DFT results

| Formula | Space group | Functional | Result |
|---|---|---|---|
| MgPbSeS | P1 | rMS-RPBEl | unit cell volume 221.0 Å³; number of formula units Z 2 |
| Ba5Ti3O10(O2) | P4/nmm, tetragonal | r2SCAN+rVV10 | unit cell volume 578.4 Å³; number of atoms in the cell 40 |
| MgCd4O5 | Cm, monoclinic | DFT (PBEsol) | volume of the conventional unit cell 306.0 Å³; number of formula units Z 2 |
| Sr6CTeCl6 | P4/mmm, tetragonal | DFT (r2SCAN) | cell volume (Z = 1) 442.3 Å³; volume per atom 31.59 Å³ |
| MgIrRhAl | F-43m | DFT-LDA | volume of the conventional unit cell (Z = 4) 216.1 Å³; volume per atom 13.51 Å³ |
| YScO2Se | P3m1 | DFT (r2SCAN) | unit cell volume (5 atoms) 79.20 Å³ |
| CaNbO3 | R3c, rhombohedral | MACE-MPA-0 (machine-learned potential) | unit cell volume (hexagonal axes, Z = 6) 384.6 Å³; volume per atom 12.82 Å³ |
| Mo2Pd | P-1 | DFT (r2SCAN) | cell volume V 646.0 Å³; number of formula units Z 14 |
| CoV2 | Fm-3m, cubic | DFT (r2SCAN) | volume of the unit cell 168.8 Å³; number of atoms in the cell 12; volume per atom 14.07 Å³ |
| CsLaTa2O7 | Pmc21, orthorhombic | DFT (r2SCAN) | conventional cell volume (Z = 2) 345.6 Å³; volume per atom 15.71 Å³ |
| BaSrF4 | P4/nmm | DFT (PBEsol) | cell volume V 211.2 Å³; number of formula units Z 2; volume per atom 17.60 Å³ |
| CdIn2Se4 | I422, tetragonal | PET-OMat-S (machine-learned potential) | unit cell volume (14 atoms) 390.5 Å³ |
| Li2HfWO6 | P4/m, tetragonal | PET-MAD-S 1.6 (machine-learned potential) | volume of the conventional unit cell (10 atoms) 115.1 Å³ |
| Au2In3Sn | R3m, rhombohedral | DFT (PBEsol) | conventional cell volume (hexagonal axes) 426.0 Å³; number of formula units Z 3; volume per atom 23.67 Å³ |
| LaTaO4 | I41/amd, tetragonal | hybrid DFT (HSE06) | unit-cell volume 396.4 Å³; number of atoms in the cell 24 |
| C4H8N10O8 | P-1, triclinic | HSE06+D3(BJ) | unit-cell volume (30 atoms) 294.7 Å³ |
| WRuNi2 | P4/mmm, tetragonal | DFT (r2SCAN) | volume of the unit cell 49.94 Å³; number of atoms in the cell 4 |
| (NH4)2Pt(C2O4)2·2H2O | P21/c, monoclinic | r2SCAN+rVV10 | volume of the conventional unit cell (Z = 2) 528.4 Å³; volume per atom 9.110 Å³ |
| LuPt | Pm-3m, cubic | DFT (PBEsol) | conventional cell volume 38.62 Å³; number of atoms in the cell 2 |
| Hf2Mo3Cr | R-3m, rhombohedral | HSEsol+SOC | conventional cell volume (hexagonal axes) 299.1 Å³; number of formula units Z 3 |
| NiCuIn | P3m1 | MACE-MPA-0 (machine-learned potential) | unit-cell volume 43.85 Å³; number of formula units Z 1 |
| KSrCaNF2 | R3m, rhombohedral | DFT (r2SCAN) | unit cell volume (hexagonal axes) 342.9 Å³; number of atoms in the cell 18 |
| Bi2Te3 | R-3m | DFT-LDA | unit cell volume (hexagonal axes, 15 atoms) 497.3 Å³; volume per atom 33.15 Å³ |
| Ce2Si2O7 | P21/c, monoclinic | DFT (r2SCAN) | conventional cell volume 620.4 Å³; number of formula units Z 4 |